Simulation summary

r2SCAN+rVV10 run on NaCl-type HoPo finished: electrons per atom (filled shells, Ho 5d) = 2.3, band centre from the Fermi level (filled shells, Ho 5d) = -3.27 eV, electrons per atom (filled shells, Po 6p) = 4.4, band centre from the Fermi level (filled shells, Po 6p) = -4.64 eV